DFT results

rutile MnF2 in P42/mnm | MACE-MPA-0 (machine-learned potential) (remark: not the ground state) | conventional cell volume: 83.64 Å³ | number of atoms in the cell: 6 | volume per atom: 13.94 Å³
Lu3TiH8 in Pm-3m | PET-OMAD-S (machine-learned potential) | volume of the unit cell: 110.3 Å³ | number of formula units Z: 1
Au6ZnZr2 in C2/m, no. 12 | r2SCAN | unit-cell volume: 327.1 Å³ | number of atoms in the cell: 18
Al2AuHf3PdPtSb in P3m1, no. 156 | r2SCAN | unit-cell volume (9 atoms): 183.3 Å³
wurtzite-stannite Cu2MgS4Si | r²SCAN+rVV10 | conventional cell volume: 295.0 Å³ | number of formula units Z: 2
Na3B4N5 in P-6 | r2SCAN | unit-cell volume (Z = 1): 157.4 Å³
CaO6RuSr2 in I4/m, no. 87 | SevenNet-0 (machine-learned potential) | unit cell volume: 281.0 Å³ | number of atoms in the cell: 20
CSe2W2 in R-3m, no. 166 | SCAN+rVV10 | unit-cell volume (hexagonal axes, Z = 3): 254.9 Å³
Ti3MnGa2C2 in P3m1 | r2SCAN | volume of the unit cell (Z = 1): 104.1 Å³
NaNbO2 in P-6m2 | r2SCAN | cell volume: 44.49 Å³ | number of atoms in the cell: 4
TiSiS in P4/nmm | PBEsol | volume of the conventional unit cell (6 atoms): 86.64 Å³
CsMo6S12 in P-1 | r2SCAN | unit cell volume (Z = 1): 493.1 Å³